Simulation summary

Ti2NbAl (Fm-3m, No. 225)
functional: r2SCAN
net moment per formula unit: 0.00 μB

Hf3ZrC4 (Pm-3m, No. 221)
functional: r2SCAN
net moment per formula unit: 0.00 μB

Hf3InN (Pm-3m, No. 221)
functional: PBE
net moment per formula unit: 0.00 μB

Si2C2O (R-3m, No. 166)
functional: PBE
net moment per formula unit: 0.00 μB

Zn5(NH3)2(NO3)2(OH)8 (C2/m, No. 12)
functional: r2SCAN+rVV10
net moment per formula unit: 0.00 μB

RbBaGdH6 (P-62m, No. 189)
functional: r2SCAN
net moment per formula unit: 0.00 μB

TiBrClI (P21/m, No. 11)
functional: r2SCAN+D3(BJ)
remark: doubtful: the cell's symmetry or starting geometry may have kept it from a lower structure
net moment per formula unit: 0.17 μB

Y2CoAg (P4/mmm, No. 123)
functional: LDA+SOC
remark: doubtful
net moment per formula unit: 0.15 μB

TiTa2CO2 (Pm, No. 6)
functional: r2SCAN
net moment per formula unit: 0.00 μB

FePt6Hg (P4/mmm, No. 123)
functional: rMS-RPBEl
remark: another spin order may be lower
net moment per formula unit: 4.32 μB

LiFe2VO6 (R3, No. 146)
functional: r2SCAN+U
net moment per formula unit: 0.00 μB

Zn15SnSi8O32 (P1, No. 1)
functional: r2SCANh
net moment per formula unit: 0.00 μB

LaNi2Pt3 (P6/mmm, No. 191)
functional: r2SCAN
remark: the magnetic order is undecided
net moment per formula unit: 0.00 μB

Li2In2GeSe6 (Cc, No. 9)
functional: r2SCAN
net moment per formula unit: 0.00 μB

Cs2NiW3O12 (R32, No. 155)
functional: r2SCAN+U
net moment per formula unit: 0.00 μB

Sc17VB36 (R-3m, No. 166)
functional: r2SCAN
remark: the magnetic order is undecided
net moment per formula unit: 0.60 μB